Simulation summary

Q: What does r2SCAN with HSE06 band edges give for interstitial F in Cs2LiAl3F12 in R-3m (in the growth that favours it most)?
A: The E$_{form}$ at the VBM (q = +1) is 0.90 eV, the E$_{form}$ at the VBM (q = 0) is 2.62 eV and the E$_{form}$ at the VBM (q = -1) is 5.48 eV.

Q: What does AM05 give for AlB2-type ZrB$_{2}$ (ε_[1-100] = -0.8%, uniaxial)?
A: The density of states within about 0.2 eV of the Fermi energy is 0.100 states/eV per atom.

Q: What does r2SCAN+rVV10 give for platinum silicide (100) [Pnma]/As$_{2}$SO$_{6}$(001) [P2$_{1}$2$_{1}$2]?
A: The shortest film–substrate distance is 1.81 Å and the interface dipole is 0.860 eV.

Q: What does DFT (r2SCAN) give for Ti6Ga2H in P-3m1?
A: The magnetic moment per atom is 0.00 μB per atom.

Q: What does r2SCAN+rVV10 give for vanadium nitride (100) [Fm-3m]/PZT 50/50 (110) [I4mm] [perovskite (100)]?
A: The shortest film–substrate distance is 2.03 Å and the interface dipole is 0.86 eV.

Task: estimate the r2SCAN+U and HSE06 result for tetragonal CaYMo$_{2}$O$_{8}$ in I-4.
Answer: maximum polar-mode LO frequency ω$_{LO}$ 887 1/cm

Task: estimate the DFT (r2SCAN) result for RuIrO3 in P1.
Answer: site magnetic moment (max.) 0.61 Bohr magnetons, magnetic polarization J 0.00 T and magnitude of the spin polarisation P at the Fermi energy 1 %

Q: What does r2SCAN+rVV10 give for a (110) slab of cubic Au$_{3}$TaTe$_{4}$ in P-43m?
A: The surface energy γ is 0.55 J m⁻².